DFT results

crystal & symmetry & system & functional & remark & result & experimental value \\
\hline
Mg4PdSn & C2/c & - & r2SCAN meta-GGA & - & EFG V$_{zz}$ (Pd) -13.3 ×10²¹ V/m²; electric field gradient asymmetry η at the palladium nucleus 0.55; absolute value of eQV_zz/h at the palladium nucleus 212 MHz; max. NQR freq. (Pd) 60.6 MHz; EFG V$_{zz}$ (Sn) -8.49 ×10²¹ V/m²; electric field gradient asymmetry η at the tin nucleus 0.77 & - \\
LiNi(SO4)F & P-1 & - & r²SCAN+U & - & ⟨q$_{Bader}$⟩(Li) 0.92 e; ⟨q$_{Bader}$⟩(Ni) 1.48 e; ⟨q$_{Bader}$⟩(S) 4.09 e; ⟨q$_{Bader}$⟩(O) -1.43 e; ⟨q$_{Bader}$⟩(F) -0.79 e & - \\
orthorhombic C2H8B2F6LiNO & Cmcm & - & r²SCAN+rVV10 & - & m*$_h$,a 2.9 mₑ; c-axis hole effective mass 4.1 mₑ & - \\
BaAl2Te4 & P4/nbm & Te vacancy & r²SCAN+rVV10 with HSE06 band edges & further charges may be stable & (+2/0) transition level above the valence band 0.81 eV; (+2/0) transition level below the conduction band 1.44 eV & - \\
Ca & Im-3m & (211) surface, ending in half a plane of Ca over Ca & r2SCAN meta-GGA & - & electron work function 2.81 eV & Ca (Fm-3m): work function 2.76 eV (mean of literature values) \\
Al1 Cu1 S1 Te1 & Cc, #9 & - & r²SCANh & without LO-TO splitting & top zone-centre optical mode 420 cm-1 & - \\
Cu2 Hg1 S1 Sn1 Te3 & Cm, #8 & - & r²SCAN+SOC & The undoped crystal's own electrons and holes change the coefficient by 10 μV/K or more up to 10²⁰ per cm³ at 300 K, up to 10²⁰ at 600 K and up to 10²⁰ at 900 K, and the second set's often at heavier doping and lower temperature too. Those values, of which some even have their sign reversed, hang on the overlap, and on giving electrons and holes the same relaxation time. r2SCAN can close a real gap. HSE06 gives these bands a gap of 0.25 eV & intrinsic conductivity normalised by the scattering time τ along the axis of highest σ at room temperature 5.1 ×10¹⁸ per Ω m s; intrinsic conductivity normalised by the scattering time τ along the axis of highest σ at 600 K 6.9 ×10¹⁸ per Ω m s; intrinsic conductivity normalised by the scattering time τ along the axis of highest σ at 900 K 10 ×10¹⁸ per Ω m s; undoped electrical conductivity over relaxation time along the second principal axis at room temperature 4.5 ×10¹⁸ per Ω m s; undoped electrical conductivity over relaxation time along the second principal axis at 600 K 6.0 ×10¹⁸ per Ω m s; undoped electrical conductivity over relaxation time along the second principal axis at 900 K 8.5 ×10¹⁸ per Ω m s & - \\
Al1 Sc4 Zn3(11$\bar{2}$0) slab & R$\bar{3}$m, #166 & thickness t = 4.7 Å & HSE06 hybrid DFT & - & DOS within ~0.2 eV of E$_F$ 0.944 states/eV per atom & - \\